## CrPt9In2 (No. 123)
r²SCAN results
In NQCC (absolute value): 15.1 MHz
max. NQR freq. (In): 2.51 MHz

## SrAl2 (No. 74)
r²SCAN results
resistivity ρa at room temperature: 17 uOhm cm
300 K resistivity in the b direction: 48 uOhm cm
electrical resistivity along the c axis at room temperature: 35 uOhm cm

## TiAs (titanium arsenide) (No. 194)
r²SCAN results
formation energy per atom: -1.06 eV/atom

## MoAl15C8 (No. 156)
r²SCAN results
maximum local moment m_max: 0.92 μB
spontaneous magnetization: 0.00 T
magnitude of the spin polarization at the Fermi level: 0.00 %
E(lowest non-FM order) − E(FM): -37 meV per magnetic atom

## Nd2AlGe6 (C2/m), (11-1) surface, ending in half a plane of Ge over Al and, on the other side, ending in half a plane of Ge over 3 Ge
r²SCAN results
average surface energy: 0.93 J/m^2
average of the principal surface stresses (mean of both faces, tension positive): 1.0 N/m

## Sc5CoRu4 (No. 123)
r²SCAN results
Sc 3d projected DOS at the Fermi level (states/eV per Sc atom): 0.38
Co 3d projected DOS at the Fermi level (states/eV per Co atom): 0.37
Ru 4d projected DOS at the Fermi level (states/eV per Ru atom): 0.64

## In2ZrS3 (No. 11)
r2SCAN+rVV10 results
phonon band centre: 156 cm^-1
ΘD from the first moment of the phonon DOS: 300 K
largest gap in the vibrational density of states (VDOS): 0 cm^-1
zero-point vibrational energy (ZPVE): 29.1 meV atom⁻¹
specific heat capacity at constant volume cV (T = 298 K): 0.337 J/g·K

## HfRh6Ga5 (No. 65)
r²SCAN results
formation energy per atom: -0.81 eV/atom